First-principles data

Ir13Al12Si16 (Pm-3m) by r²SCAN -> bulk modulus B0 186 GPa
Hf5Co2Ir (I4/mcm) by r²SCAN -> real part of the dielectric function at 633 nm 1.8, dielectric loss factor ε″ at 633 nm wavelength 23
Mg5ZnO6 (C2/m), Co on Mg's site, site 2a at 0 0 0, in the growth that favours it most by r2SCAN with HSE06 band edges (remark: further charges may be stable) -> formation energy in the +2 charge state with the Fermi level at the valence band maximum -2.65 eV, formation energy in the +1 charge state with the Fermi level at the valence band maximum -1.91 eV, formation energy in the 0 charge state with the Fermi level at the valence band maximum 0.43 eV, formation energy in the -1 charge state with the Fermi level at the valence band maximum 4.88 eV
YbAuGaAl2 (I4mm) by r²SCAN -> ytterbium 5d density of states at the Fermi energy per eV per ytterbium atom 0.31, ytterbium 4f density of states at the Fermi energy per eV per ytterbium atom 1.24, gold 5d density of states at the Fermi energy per eV per gold atom 0.066, gallium 4s density of states at the Fermi energy per eV per gallium atom 0.016, gallium 4p density of states at the Fermi energy per eV per gallium atom 0.29, aluminum 3p density of states at the Fermi energy per eV per aluminum atom 0.21
Ca2Cu7Al3 (P2/m) by r²SCAN -> stiffness coefficient c11 139 GPa, stiffness coefficient c12 72.4 GPa, stiffness coefficient c13 57.7 GPa, stiffness coefficient c22 182 GPa, stiffness coefficient c23 65.5 GPa, stiffness coefficient c33 157 GPa
Ag5Au2Sn (Pbam) by r²SCAN -> average interband ε₂ between 800 and 2500 nm 46
HfNi2P2 (P-3m1) by r²SCAN -> average QTAIM atomic volume of Hf 12.8 Å3, average QTAIM atomic volume of Ni 11.6 Å3, average QTAIM atomic volume of P 17.3 Å3
Sr2CoReO6 (R-3) by r2SCAN+U -> g(EF) 0.11 per eV per atom